Calculated properties

r²SCAN+rVV10 predicts that BaCuGdTe₃ (space group Cmcm, #63) (for T = 300 K) has an a-axis phonon thermal conductivity κ_ph of 2.4 W m-1 K-1, a κ_ph ∥ b of 0.94 W m-1 K-1 and a lattice thermal conductivity along [001] of 1.3 W m-1 K-1. r²SCAN+U predicts that Mn3(AsO4)2 (space group P21/c) (at 300 K) has a lattice component of thermal conductivity (κ_l) of 1.4 W m-1 K-1, a lattice thermal conductivity κ_l in the absence of isotopic disorder of 1.4 W m-1 K-1, a phonon thermal conductivity for a grain size of 100 nm of 1.3 W m-1 K-1, a phononic thermal diffusivity of 0.57 mm²/s, an isochoric heat capacity Cv of 2.39 MJ/(m³ K) and a heat-capacity-weighted anharmonic phonon linewidth as a percentage of frequency of 5.9. DFT (r2SCAN) predicts that Y2NCl3 (space group Pbcn) (at 300 K) has an a-axis phonon thermal conductivity κ_ph of 1.2 W m-1 K-1, a κ_ph ∥ b of 1.2 W m-1 K-1 and a lattice thermal conductivity along [001] of 2.8 W m-1 K-1. DFT (r2SCAN) predicts that Ba₂LiN₄Re (space group P2₁/m, #11) (for T = 300 K) has an a-axis phonon thermal conductivity κ_ph of 2.4 W m-1 K-1, a κ_ph ∥ b of 4.3 W m-1 K-1 and a lattice thermal conductivity along [001] of 2.2 W m-1 K-1. r²SCAN+U predicts that FeGeF6 (space group P-1) (at 600 K) has an a-axis phonon thermal conductivity κ_ph of 2.2 W m-1 K-1, a κ_ph ∥ b of 2.2 W m-1 K-1 and a lattice thermal conductivity along [001] of 2.5 W m-1 K-1. DFT (r2SCAN) predicts that NaO₄SiYb (space group Pnma, #62) (for T = 300 K) has an a-axis phonon thermal conductivity κ_ph of 4.5 W m-1 K-1, a κ_ph ∥ b of 6.4 W m-1 K-1 and a lattice thermal conductivity along [001] of 5.1 W m-1 K-1. DFT (r2SCAN) gives russellite bismuth tungsten oxide (for T = 300 K) a lattice component of thermal conductivity (κ_l) of 2.0 W m-1 K-1, a lattice thermal conductivity κ_l in the absence of isotopic disorder of 2.0 W m-1 K-1, a phonon thermal conductivity for a grain size of 100 nm of 1.8 W m-1 K-1, a phononic thermal diffusivity of 0.84 mm²/s, an isochoric heat capacity Cv of 2.37 MJ/(m³ K) and a heat-capacity-weighted anharmonic phonon linewidth as a percentage of frequency of 3.9. DFT (r2SCAN) predicts that scandium orthoniobate (space group C2/m, #12) (for T = 600 K) has an a-axis phonon thermal conductivity κ_ph of 3.9 W m-1 K-1, a κ_ph ∥ b of 6.8 W m-1 K-1 and a lattice thermal conductivity along [001] of 3.6 W m-1 K-1.